First-principles data

r2SCAN+U predicts that tetragonal F8 Mn2 Zr1 (#82) has a mean Bader charge (Mn) of 1.69 e, a mean Bader charge (Zr) of 2.90 e and a mean Bader charge (F) of -0.78 e.

DFT (r2SCAN) predicts that tetragonal Cd1 Na2 O4 Ti1 (#82) has a static dielectric constant of 6.7.

hybrid DFT (HSE06) predicts that monoclinic Er2 K3 Sc1 Se6 (#12) (remark: 4f levels left out) has a theoretical least direct gap of 3.18 eV.

DFT (r2SCAN) gives monoclinic Ca1 La1 Te4 Y2 (#10) a formation energy of -1.70 eV per atom.

MS2 predicts that Sc6TeO12 (R-3) (remark: doubtful: it includes the strain energy of another functional's geometry) has a formation energy of -3.28 eV per atom.

SCAN+rVV10 predicts that substitutional Cu on the Cr site in L12 CrPt₃ (1 in every 8 substituted) (remark: doubtful: it includes the strain energy of another functional's geometry) has a substitution energy of 0.88 eV.

DFT (r2SCAN) gives RhSeF (P3m1) (remark: signs depend on the cell's orientation) a second-harmonic coefficient (d22) of 75.9 pm/V, a second-harmonic coefficient (d31) of 40.1 pm/V and a second-harmonic coefficient (d33) of -12.5 pm/V.

hybrid DFT (HSE06) predicts that cubic At6 Cs2 Gd1 Na1 (#225) has a theoretical least direct gap of 3.46 eV and a theoretical band gap with spin-orbit coupling of 2.82 eV.

DFT (r2SCAN) gives Y6Ag5Sb (Immm) an interband ε2 (3 eV) of 9.2 and an interband ε2 (5 eV) of 5.3.

MACE-MPA-0 (machine-learned potential) gives tetragonal Au1 In3 P2 Se2 (#115) (with the lattice vectors of AgIn₃P₂Se₂) (remark: without LO-TO splitting) a highest zone-center phonon of 304 cm⁻¹.

DFT (r2SCAN) gives monoclinic Al2 Pt8 Si1 (#12) an interband ε2 (0.5 eV) of 84, an interband ε2 (0.75 eV) of 55, an interband ε2 (1 eV) of 45, an interband ε2 (1.25 eV) of 36, an interband ε2 (1.5 eV) of 30 and an interband ε2 (2 eV) of 21.

DFT (r2SCAN) gives rhombohedral Bi1 S3 Sc1 (#161) a shear modulus of 26.3 GPa, a Young's modulus of 69.3 GPa, a Poisson ratio of 0.32, a density of 4.84 g/cm³, a hydrostatic bulk modulus of 62.4 GPa and a universal anisotropy index of 0.16.

DFT (r2SCAN) gives monoclinic O5 Ta2 (#12) (at 12 GPa) (remark: doubtful: two programs disagree under PBEsol) a reflectance at 589 nm of 15.96 % and an extinction coefficient at 193 nm of 1.123.

r2SCAN on a learned potential's paths gives Ge diffusing interstitially in orthorhombic Ge2 Zr1 (#63) (path: the easiest) a migration barrier of 0.58 eV.

hybrid DFT (HSE06) gives monoclinic Cl6 Cs2 Cu2 K1 (#12) a theoretical band gap of 0.15 eV.

mBEEF predicts that tetragonal Al5 Ni1 Rh4 (#83) has a density of states within about 0.2 eV of the Fermi level of 0.376 states/eV per atom.

DFT (r2SCAN) predicts that orthorhombic La2 O5 Sr2 (#64) has a vibrational free energy (50 K) of 43 meV/atom, a vibrational free energy (100 K) of 40 meV/atom, a vibrational free energy (200 K) of 26 meV/atom, a vibrational free energy (298 K) of 2 meV/atom, a vibrational free energy (600 K) of -113 meV/atom and a vibrational free energy (1000 K) of -324 meV/atom.

DFT (r2SCAN) predicts that Y3CuGeS7 (P63) has a switching barrier upper bound of 320 meV/atom, a polar well depth upper bound of 249 meV/atom, an ideal switching field upper bound of 288 MV/cm and a non-polar reference's energy above the crystal of 249 meV/atom.

r2SCAN+rVV10 with HSE06 band edges gives substitutional Cl on the S site in orthorhombic S2 Sc2 Te1 (#71) (defect formation energy minimized over growth conditions) (remark: further charges may be stable) a formation energy with Fermi level at valence band top (charge +1) of -0.55 eV and a formation energy with Fermi level at valence band top (charge 0) of 0.95 eV.

LAK gives trigonal In2 La1 Mg1 Ni2 (#164) a theoretical band gap of 0.00 eV.

r2SCAN+rVV10 predicts that rhombohedral Ac1 Ca1 P1 S1 (#160) has an electron effective mass of 0.37 electron masses.

HSEsol gives a neutral Mn antisite on the Ni site (next to 4 Fe, 4 Mn, 2 Ni and 2 Pd) in monoclinic Fe4 Mn2 Ni5 Pd1 (#10) (24 atoms/cell) a density of states within about 0.4 eV of the Fermi level of 0.329 states/eV per atom, a spin polarisation near the Fermi level of -32.43 %, a net spin moment of the cell of 49.97 μB and a largest spin moment on one atom of 3.798 μB.

hybrid DFT (HSE06) gives a neutral native Sr interstitial in tetragonal As1 Ge1 Ru2 Sr1 (#107) (25-atom host supercell, chemical potentials taken from the elemental phases) (remark: doubtful: it includes the strain energy of another functional's geometry) a formation energy of 4.49 eV.

DFT (r2SCAN) predicts that tetragonal Fe1 Mn2 N3 (#139) has a density of 6.27 g/cm³, an energy above competing phases of 79 meV/atom, a cohesive energy of 4.61 eV/atom and a states at Fermi level of 0.38 per eV per atom.